Formula & Space group & Theory & Remark & Result \\
\hline
Cs₃TaNb₂O₉ & P4mm, tetragonal & MACE-MPA-0+D3(BJ) (machine-learned potential) & - & cell volume V (15 atoms) 280.2 Å³; volume per atom 18.68 Å³ \\
WMnAs & P4/nmm, tetragonal & DFT (PBEsol) & not the ground state & cell volume V (Z = 2) 91.03 Å³ \\